Computed values

DFT (r2SCAN) run on triclinic Rb₂Pu₃AsO₁₂ in P1 finished: hole mass mh at 5 degrees from [11̄0] = 2.9 m_e, hole mass mh at 6 degrees from [110] = 4.6 m_e, hole effective mass at 8 degrees from the direction perpendicular to the ab plane = 24 m_e
DFT (r2SCAN) run on BaSn3S4 in Pm finished: bulk modulus = 35 GPa
DFT (r2SCAN) run on trigonal Zr₃O in P3̄1m finished: E_form = -1.47 eV per atom
r²SCAN+rVV10 run on rhombohedral UHSe₂ in R3m finished: energy above hull (E_hull) = 89 meV/atom, energy of cohesion = 4.49 eV per atom, D_calc = 7.95 g/cm³, formation energy with SOC = -1.087 eV per atom
HSE06 + spin-orbit coupling run on cubic PtIn₈O₈ in Fm3̄m, negative charge carriers (e⁻) finished: thermopower at 600 K for a doping level of 1e+18 cm⁻³ = -350 uV/K, thermopower at 600 K for a doping level of 1e+19 cm⁻³ = -167 uV/K, thermopower at 600 K for a doping level of 1e+20 cm⁻³ = -52 uV/K
r²SCAN+rVV10 run on film of copper germanium sulfide (010) on lanthanum zirconate (110) finished: interfacial work of separation = 0.870 J/m2, shortest interatomic distance across the interface = 1.80 Å, interface dipole potential = 1.29 eV
DFT (r2SCAN) run on monoclinic Ba₂SrWO₆ in C2/m finished: modulus of rigidity = 38 GPa, tensile modulus = 102 GPa
r²SCAN with HSE06 band edges run on thortveitite-type Lu₂Si₂O₇, N substitutional on O, 2c site (0, 0, 0.5), most favorable growth conditions for this defect finished: formation energy (charge 0, Fermi level at VBM) = 2.21 eV, formation energy (charge -1, Fermi level at VBM) = 5.09 eV
DFT (r2SCAN) run on trigonal ordered Ba₁.₅Ca₀.₅GeO₃ in P3̄m1 finished: main component Vzz of the EFG tensor at Ca = -0.95 ×10²¹ V/m², quadrupole asymmetry parameter for calcium = 0.00, Ca quadrupolar coupling constant CQ (absolute value) = 0.932 MHz, position of the highest-frequency peak in the calcium NQR spectrum = 0.200 MHz, main component Vzz of the EFG tensor at Ge = -17.0 ×10²¹ V/m², quadrupole asymmetry parameter for germanium = 0.00
DFT (r2SCAN) run on Ba5Au6 in Cmmm finished: average Bader charge of Ba = 1.26 e, average Bader charge of Au = -1.05 e
r²SCAN+rVV10 run on monoclinic CsBa₂Br₅ in P2₁/c finished: stiffness coefficient c44 = 9.1 GPa, stiffness coefficient c55 = 11.0 GPa, stiffness coefficient c66 = 13.3 GPa, stiffness coefficient c15 = -0.2 GPa, stiffness coefficient c25 = 0.0 GPa, stiffness coefficient c35 = 0.0 GPa
r²SCAN + spin-orbit coupling run on rhombohedral Na₃Ir(NO₂)₆ in R3̄m, negative charge carriers (e⁻) (remark: The electrons are so heavy that they may hop rather than move in bands, which the calculation assumes) finished: thermopower at 900 K for a doping level of 1e+18 cm⁻³ = -824 uV/K, thermopower at 900 K for a doping level of 1e+19 cm⁻³ = -625 uV/K, thermopower at 900 K for a doping level of 1e+20 cm⁻³ = -426 uV/K, thermopower at 900 K for a doping level of 1e+21 cm⁻³ = -225 uV/K
DFT (r2SCAN) run on CaBe2Ge2-type GdIr₂Si₂ finished: bare plasma frequency ωpl = 3.83 eV, √⟨v_F²⟩ = 4.83 ×10⁵ m/s, ρλ = 17.5 ×10⁻¹⁶ Ω m², ωp,min = 2.11 eV, ωp,max = 4.45 eV, resistivity × MFP along the best axis = 13.5 ×10⁻¹⁶ Ω m²
PET-OMat-S (machine-learned potential) run on orthorhombic Ge₃SeTe₂ in Pmmn, +2.4% uniaxial deformation along [100] finished: volume = 26.8 A^3/atom
DFT (r2SCAN) run on Ag2SiO3 in P212121 finished: silver phonon band centre = 98 cm-1, silicon phonon band centre = 565 cm-1, oxygen phonon band centre = 478 cm-1
r²SCAN+U run on orthorhombic YMnInO₅ in Pbam finished: volume = 11.9 A^3/atom
DFT (r2SCAN) run on trigonal Al₂B₆N₅P₃ in P3m1, (0001) biaxial strain, ε = -3% finished: theoretical band gap Eg = 0.00 eV
r²SCAN with HSE06 band edges run on columbite-type MgV₂O₆, vanadium interstitial (remark: further charges may be stable) finished: emission bandwidth at 300 K for hole capture by a center of charge +4 = 0.60 eV
DFT (r2SCAN) run on hexagonal CaAuIn in P6̄2m finished: width of the hyperbolic region = 0.00 eV, mean interband ε″ (800–2500 nm) = 35
hybrid DFT (HSE06) run on tetragonal BAsSe₄ in I4̄ finished: theoretical band gap Eg = 1.10 eV
DFT-PBEsol run on NiPt2Au9 in C2/m finished: density of states within about 0.4 eV of the Fermi energy = 0.533 states/eV per atom
r²SCAN+rVV10 and r²SCAN run on BaSe2S in P-421m finished: highest electromechanical coupling k² in the thickness-shear mode = 3.3 %, largest effective transverse piezoelectric coefficient of a clamped film = 0.35 C/m2, largest energy harvesting figure of merit e31,f²/ε = 1.3 GPa
hybrid DFT (HSE06) run on trigonal Rb₃LiHg₂F₉ in P3̄m1 finished: max abs(m) in Hg atomic spheres = 0.17 μB, max abs(m) in F atomic spheres = 0.12 μB
DFT (r2SCAN) run on Sc2GeS4 in Pnma finished: distance between the nearest germanium and sulfur atoms = 2.37 Å, distance between the nearest scandium and sulfur atoms = 2.50 Å